MgAl2Se4 in R-3m, (0001) surface, ending in Se over Al, from the bulk band edges by r2SCAN+rVV10 → conduction band minimum below the vacuum level 3.5 eV
Wadsley–Roth Nb12O33W, (10-1) slab, top layer O, then half a plane of Nb, half a plane of O, O (out of 3 O), half a plane of Nb, 2 O (out of 3 O), half a plane of O, half a plane of Nb and O, from the bulk band edges by DFT-r2SCAN → conduction band minimum below the vacuum level 4.2 eV
cubic GeIrMnTi in F-43m, (110) slab, top layer GeIrMnTi, then GeIrMnTi, from the bulk band edges by DFT-HSE06 → conduction band minimum below the vacuum level 3.0 eV
rhombohedral Ca2O16Ti7 in R-3, (0001) slab, top layer 3 O, then 3 Ti, from the bulk band edges by DFT-r2SCAN → conduction band minimum below the vacuum level 4.6 eV
monoclinic B2Ba2CaO6 in C2/m, (001) slab, top layer Ba, then 2 O, from the bulk band edges by DFT-HSE06 → conduction band minimum below the vacuum level -0.8 eV
tetragonal AgF4Na in I4/mcm, (001) slab, top layer half a plane of Na, then 2 F, from the bulk band edges by DFT-HSE06 → conduction band minimum below the vacuum level 4.4 eV
SiS2, sheet, two layers, parallel, S over a deeper S by PBEsol+D3(BJ) → conduction band minimum below the vacuum level 5.0 eV
Ti2FePtSb2 in I-42d, (110) surface, 8.5 Å film by DFT-PBEsol → conduction band minimum below the vacuum level 4.2 eV
SrTiO3 in R-3c, (10-14) surface, ending in O over SrTiO, from the bulk band edges by DFT-r2SCAN → conduction band minimum below the vacuum level 4.1 eV [measured: SrTiO3 (perovskite, Pm-3m): surface electron affinity = 4.1 eV]
tetragonal ordered Ge0.5Si0.5S2 in I-4, (001) slab, top layer half a plane of Ge, then 2 S, from the bulk band edges by DFT-r2SCAN → conduction band minimum below the vacuum level 4.2 eV
orthorhombic BrNZn2 in Pna21, (100) slab, thickness t = 6.2 Å by DFT-r2SCAN → conduction band minimum below the vacuum level 3.4 eV
Cu2MoSe4, nanosheet by DFT-r2SCAN → conduction band minimum below the vacuum level 4.4 eV
trigonal CaIr2P2 in P3221, (0001) slab, top layer half a plane of Ir, then P, from the bulk band edges by DFT-HSE06 → conduction band minimum below the vacuum level 3.7 eV
rhombohedral Co3F6O6Sb4 in R3, (10-11) slab, top layer Sb, then O (out of OF) and OF, from the bulk band edges by DFT-HSE06 → conduction band minimum below the vacuum level 2.5 eV
monoclinic CoSe4V2 in C2/m, (001) slab, top layer Se, then half a plane of Co and V, from the bulk band edges by DFT-HSE06 → conduction band minimum below the vacuum level 4.8 eV
alpha-strontium pyrovanadate in P-1, (100) slab, top layer 2 O, then O, from the bulk band edges by DFT-HSE06 → conduction band minimum below the vacuum level 3.5 eV
CaWON2 in Pmc21, (110) surface, ending in O over N, from the bulk band edges by DFT-r2SCAN → conduction band minimum below the vacuum level 4.1 eV
CuAu-ordered In0.5Al0.5As, (100) slab, top layer InAs, then AlAs, from the bulk band edges by DFT-HSE06 → conduction band minimum below the vacuum level 3.8 eV
tetragonal AgCuHgS4Si in I-4, (112) slab, top layer half a plane of S, then S and AgCuHgSi, from the bulk band edges by DFT-r2SCAN → conduction band minimum below the vacuum level 5.3 eV
monoclinic gadolinium disulfide (GdS2) in P21/c, (001) slab, thickness t = 15.5 Å by DFT-r2SCAN → conduction band minimum below the vacuum level 4.0 eV
orthorhombic Ca2Se4Sn in Pbam, (010) slab, thickness t = 17.5 Å by PBEsol+D3 → conduction band minimum below the vacuum level 4.7 eV
monoclinic Cs2Pb2Se4Sr in C2/m, (010) slab, thickness t = 8.6 Å by DFT-r2SCAN → conduction band minimum below the vacuum level 2.2 eV
tetragonal ordered Ba0.25Sr0.75S in P4/mmm, (001) slab, top layer BaS, then SrS, from the bulk band edges by DFT-HSE06 → conduction band minimum below the vacuum level 1.3 eV
CoSb2-type rhodium diphosphide, (100) slab, thickness t = 15.8 Å by DFT-PBEsol → conduction band minimum below the vacuum level 5.2 eV
LaMo2SbO9 in C2/c, (010) surface, ending in 2 Sb over 2 O, 2 O and 6 O, from the bulk band edges by DFT-HSE06 → conduction band minimum below the vacuum level 2.6 eV
monoclinic neodymium niobate, (010) slab, top layer 2 O, then Nd, from the bulk band edges by DFT-HSE06 (remark: 4f levels left out) → conduction band minimum below the vacuum level 2.8 eV
Ag2PdF4 in I4/mmm, (301) surface, ending in AgF2 over Pd, from the bulk band edges by DFT-HSE06 → conduction band minimum below the vacuum level 4.0 eV
monoclinic CsF4V in P2/c, (010) slab, top layer Cs, then Cs and 4 F, from the bulk band edges by DFT-HSE06 → conduction band minimum below the vacuum level 0.9 eV
defect chalcopyrite cadmium gallium selenide, (102) slab, top layer CdGa2Se3, then Se, from the bulk band edges by DFT-HSE06 → conduction band minimum below the vacuum level 4.2 eV
lead iodide (PbI2), nanosheet, biaxial strain ε_∥ = +1% by DFT-PBEsol → conduction band minimum below the vacuum level 4.0 eV
monoclinic BiKP2S6 in P21, (001) slab, top layer half a plane of K, then S, from the bulk band edges by DFT-HSE06 → conduction band minimum below the vacuum level 2.3 eV
trigonal Pb3Se2Te in P-3m1, (11-20) slab, thickness t = 4.4 Å by DFT-r2SCAN → conduction band minimum below the vacuum level 3.2 eV